Calculated properties

When Sr2BaSi3O9 (R3m, #160) is calculated with SevenNet-l3i5+D3(BJ) (machine-learned potential), the volume of the unit cell (hexagonal axes, 45 atoms) is 499.2 Å³.
When PtSeO4 (Cmcm, #63) is calculated with PBEsol, the cell volume V (24 atoms) is 281.8 Å³.
We ran rVV10 on Ni4B3 (Pnma) and found that its volume of the unit cell (Z = 4) is 239.1 Å³.
When CdSe (Fm-3m, #225) is calculated with PW91, the cell volume is 187.7 Å³, the number of formula units Z is 4 and the volume per atom is 23.46 Å³.
When Al12RuMn (Amm2, #38) is calculated with r2SCAN, the volume of the conventional unit cell (Z = 2) is 427.8 Å³.
When cubic TiSrO3 is calculated with LDA, the conventional cell volume (Z = 1) is 57.70 Å³ and the volume per atom is 11.54 Å³.
When SiAsH6I (Cm, #8) is calculated with r2SCAN+D4, the volume of the unit cell is 340.6 Å³, the number of formula units Z is 2 and the volume per atom is 18.92 Å³.
When Ba2CuO2F2 (I4/mmm) is calculated with SevenNet-l3i5 (machine-learned potential), the volume of the unit cell is 231.8 Å³, the number of atoms in the cell is 14 and the volume per atom is 16.56 Å³.
When FeSi3 (P21/m, #11) is calculated with r2SCAN, the unit cell volume (Z = 2) is 109.0 Å³.
We ran optB88-vdW on ZnNb (P4/mmm, #123) and found that its unit cell volume (2 atoms) is 32.20 Å³ and its volume per atom is 16.10 Å³.
We ran PBEsol+D3(BJ) on Cs2P2S5O (Imm2) and found that its cell volume is 527.7 Å³ and its number of atoms in the cell is 20.
We ran r2SCAN on CoLaGe (P4/nmm, #129) and found that its cell volume V (6 atoms) is 127.0 Å³.
When Na3In2CoO6 (C2/m) is calculated with PBEsol, the cell volume is 273.9 Å³, the number of atoms in the cell is 24 and the volume per atom is 11.41 Å³.
We ran r2SCAN+rVV10 on Mg2Ba2P3 (C2/m, #12) and found that its unit cell volume (Z = 4) is 738.6 Å³.
We ran optB88-vdW on zincblende TiN and found that its cell volume V is 97.12 Å³ and its number of formula units Z is 4.
We ran r2SCAN+U on PuNa2O4 (Pbam, #55) and found that its unit cell volume is 188.7 Å³ and its number of formula units Z is 2.
We ran r2SCAN on CoNiSn (P63/mmc) and found that its unit cell volume is 82.92 Å³ and its number of formula units Z is 2.
We ran HSE06+D3 on LiPS2 (C2/c, #15) and found that its unit-cell volume is 605.1 Å³ and its number of formula units Z is 8.
When CdKCsO2 (C2/m, #12) is calculated with HSE06, the cell volume is 445.0 Å³ and the number of formula units Z is 4.
When Ag3PSe4 (Pmn21) is calculated with r2SCAN, the unit cell volume (Z = 2) is 390.1 Å³.
We ran PET-OMat-S (machine-learned potential) on Pd4GeSi3 (P21) and found that its cell volume (16 atoms) is 247.2 Å³ and its volume per atom is 15.45 Å³.
When Sc2CSe (P63/mmc, #194) is calculated with PBEsol, the volume of the conventional unit cell is 126.9 Å³ and the number of atoms in the cell is 8.
When CaPb3Te4 (Pm-3m) is calculated with r2SCAN+rVV10, the cell volume V is 270.2 Å³ and the number of formula units Z is 1.
We ran MS0 on Cu2InGaSe4 (I-4) and found that its cell volume V is 369.8 Å³ and its number of formula units Z is 2.